Computed values

Li3CaFeN3 (R-3) | DFT (r2SCAN) | theoretical whole band gap of the insulating spin: 2.29 eV
NaAgCuF5 (sodium silver copper fluoride) (#15) | DFT (r2SCAN) | energy above hull: 54 meV/atom | cohesive energy: 3.43 eV/atom | density: 4.48 g/cm³
La6S5 (lanthanum sulfide) (#12) | r2SCAN+rVV10 | elastic constant (C11): 121 GPa | elastic constant (C12): 42.8 GPa | elastic constant (C13): 57.0 GPa | elastic constant (C22): 120 GPa | elastic constant (C23): 55.1 GPa | elastic constant (C33): 106 GPa
CaCuO2 (calcium copper oxide) (#65) | DFT (r2SCAN) | electron mass (along a): 0.56 m_e | electron mass (along b): 40 m_e
Rb4ClF3 (Cmmm) | r2SCAN+rVV10 shifted to the HSE06 gap | refractive index at long wavelengths: 1.48 | electronic permittivity: 2.20 | refractive index at 589 nm: 1.50 | birefringence at long wavelengths: 0.005 | birefringence at 589 nm: 0.005 | Abbe number: 70
Ga2S3 (R-3m), holes | r2SCAN with spin–orbit coupling (remark: The undoped crystal's own electrons and holes change the coefficient by 10 μV/K or more up to 10¹⁹ per cm³ at 600 K and up to 10²⁰ at 900 K, and the second set's often at heavier doping and lower temperature too. Those values, of which some even have their sign reversed, hang on the gap, and on giving electrons and holes the same relaxation time. r2SCAN usually makes a gap too narrow) | Seebeck coefficient at 600 K (doping 1e+19 per cm³): 505 μV/K | Seebeck coefficient at 600 K (doping 1e+20 per cm³): 347 μV/K | Seebeck coefficient at 600 K (doping 1e+21 per cm³): 164 μV/K
CuScSnS3 (P21/m) | DFT (r2SCAN) | energy above hull: 39 meV/atom | cohesive energy: 4.46 eV/atom | density: 4.46 g/cm³ | formation energy with spin-orbit coupling: -1.115 eV/atom
Ag2Sn3Br8 (silver tin bromide) (#12) | r2SCAN+rVV10 | field gradient Vzz (Ag): 9.89 ×10²¹ V/m² | field gradient's asymmetry (Ag): 0.09